[r²SCAN] YTi3N5 [Pnna, no. 52]: net magnetic moment = 0.00 μB/formula unit
[r2SCAN+U+rVV10] InVBr3 [Pnma, no. 62]: net magnetic moment = 0.00 μB/formula unit
[r²SCAN] ScNi4Au [F-43m] (remark: the magnetic order is undecided): net magnetic moment = 1.23 μB/formula unit
[r²SCAN] CaN8 [Im-3m, no. 229]: net magnetic moment = 0.00 μB/formula unit
[vdW-DF3-opt2] PbSeO3 [P21/m]: net magnetic moment = 0.00 μB/formula unit
[r²SCAN] HfZr2N [Immm, no. 71]: net magnetic moment = 0.00 μB/formula unit
[HSE06] NaLi2AsO4 [Pmn21, no. 31]: net magnetic moment = 0.00 μB/formula unit
[PBEsol] Fe3CoAl4 [P4/mmm, no. 123] (remark: other calculations of this phase find no net moment): net magnetic moment = 1.79 μB/formula unit